DFT results

1. Nb6VPt (Pm-3): r2SCAN meta-GGA convex hull distance ΔE_hull 20 meV atom⁻¹, cohesive energy (E_coh) 6.36 eV atom⁻¹, DOS at the Fermi level 0.98 per eV per atom, band-structure Sommerfeld coefficient γ_band 18.48 mJ/(mol K²), density 9.63 g/cm³, DFT+SOC formation energy -0.246 eV atom⁻¹
2. ZrRu₆P₄ (P-6m2): r2SCAN meta-GGA convex hull distance ΔE_hull 12 meV atom⁻¹, cohesive energy (E_coh) 5.96 eV atom⁻¹, DOS at the Fermi level 0.36 per eV per atom, band-structure Sommerfeld coefficient γ_band 9.3 mJ/(mol K²), density 9.08 g/cm³
3. Ti₂CrRu (P4/mmm): r2SCAN meta-GGA convex hull distance ΔE_hull 49 meV atom⁻¹, cohesive energy (E_coh) 5.17 eV atom⁻¹, DOS at the Fermi level 0.81 per eV per atom, band-structure Sommerfeld coefficient γ_band 7.68 mJ/(mol K²), density 7.13 g/cm³
4. Sr2Al3Sn (R-3m): r2SCAN meta-GGA convex hull distance ΔE_hull 100 meV atom⁻¹, cohesive energy (E_coh) 3.31 eV atom⁻¹, DOS at the Fermi level 0.43 per eV per atom, band-structure Sommerfeld coefficient γ_band 6.00 mJ/(mol K²), density 4.19 g/cm³, DFT+SOC formation energy -0.369 eV atom⁻¹
5. Pt₈GaSi₂ (C2/m): r2SCAN meta-GGA convex hull distance ΔE_hull 77 meV atom⁻¹, cohesive energy (E_coh) 5.77 eV atom⁻¹, DOS at the Fermi level 0.37 per eV per atom, band-structure Sommerfeld coefficient γ_band 9.6 mJ/(mol K²), density 15.73 g/cm³, DFT+SOC formation energy -0.495 eV atom⁻¹
6. ScHf4Rh5 (P4/mmm): r2SCAN meta-GGA convex hull distance ΔE_hull 49 meV atom⁻¹, cohesive energy (E_coh) 6.59 eV atom⁻¹, DOS at the Fermi level 0.83 per eV per atom, band-structure Sommerfeld coefficient γ_band 19.6 mJ/(mol K²), density 12.34 g/cm³, DFT+SOC formation energy -0.927 eV atom⁻¹
7. Zn₁₃Al₁₆ (I-43m): r2SCAN meta-GGA convex hull distance ΔE_hull 96 meV atom⁻¹, cohesive energy (E_coh) 2.55 eV atom⁻¹, DOS at the Fermi level 0.29 per eV per atom, band-structure Sommerfeld coefficient γ_band 19.7 mJ/(mol K²), density 4.62 g/cm³
8. Y₂CoIrAl (Imm2): r2SCAN meta-GGA convex hull distance ΔE_hull 52 meV atom⁻¹, cohesive energy (E_coh) 5.37 eV atom⁻¹, DOS at the Fermi level 0.58 per eV per atom, band-structure Sommerfeld coefficient γ_band 6.85 mJ/(mol K²), density 7.74 g/cm³, DFT+SOC formation energy -0.628 eV atom⁻¹
9. HfTa₂Ru₃ (P4/mmm): r2SCAN meta-GGA convex hull distance ΔE_hull 67 meV atom⁻¹, cohesive energy (E_coh) 7.37 eV atom⁻¹, DOS at the Fermi level 0.81 per eV per atom, band-structure Sommerfeld coefficient γ_band 11.46 mJ/(mol K²), density 14.49 g/cm³, DFT+SOC formation energy -0.518 eV atom⁻¹
10. ZrFe5Si3 (P4/mmm): r2SCAN meta-GGA convex hull distance ΔE_hull 13 meV atom⁻¹, cohesive energy (E_coh) 5.18 eV atom⁻¹, DOS at the Fermi level 0.42 per eV per atom, band-structure Sommerfeld coefficient γ_band 8.82 mJ/(mol K²), density 6.45 g/cm³
11. Rb2U2ZrSe6 (C2/m): r2SCAN+rVV10 convex hull distance ΔE_hull 9 meV atom⁻¹, cohesive energy (E_coh) 4.87 eV atom⁻¹, DOS at the Fermi level 0.10 per eV per atom, band-structure Sommerfeld coefficient γ_band 2.5 mJ/(mol K²), density 5.67 g/cm³, DFT+SOC formation energy -1.597 eV atom⁻¹
12. Sc₄AlGe₇ (I-4m2): r2SCAN meta-GGA convex hull distance ΔE_hull 45 meV atom⁻¹, cohesive energy (E_coh) 4.47 eV atom⁻¹, DOS at the Fermi level 0.41 per eV per atom, band-structure Sommerfeld coefficient γ_band 11.6 mJ/(mol K²), density 5.40 g/cm³
13. PtGeSi (P2₁/c): r2SCAN meta-GGA convex hull distance ΔE_hull 92 meV atom⁻¹, cohesive energy (E_coh) 5.11 eV atom⁻¹, DOS at the Fermi level 0.38 per eV per atom, band-structure Sommerfeld coefficient γ_band 2.70 mJ/(mol K²), density 9.28 g/cm³, DFT+SOC formation energy -0.363 eV atom⁻¹
14. MgZn₆Ga₆ (P6/mmm): r2SCAN meta-GGA convex hull distance ΔE_hull 98 meV atom⁻¹, cohesive energy (E_coh) 2.06 eV atom⁻¹, DOS at the Fermi level 0.30 per eV per atom, band-structure Sommerfeld coefficient γ_band 9.1 mJ/(mol K²), density 6.44 g/cm³
15. ordered ThSe₀.₂₅S₀.₇₅ (Cmmm): r2SCAN meta-GGA convex hull distance ΔE_hull 5 meV atom⁻¹, cohesive energy (E_coh) 6.35 eV atom⁻¹, DOS at the Fermi level 0.72 per eV per atom, band-structure Sommerfeld coefficient γ_band 3.38 mJ/(mol K²), density 9.49 g/cm³, DFT+SOC formation energy -1.942 eV atom⁻¹
16. ScPd12Bi3 (P4/mmm): r2SCAN meta-GGA convex hull distance ΔE_hull 16 meV atom⁻¹, cohesive energy (E_coh) 4.14 eV atom⁻¹, DOS at the Fermi level 0.55 per eV per atom, band-structure Sommerfeld coefficient γ_band 20.6 mJ/(mol K²), density 12.01 g/cm³, DFT+SOC formation energy -0.346 eV atom⁻¹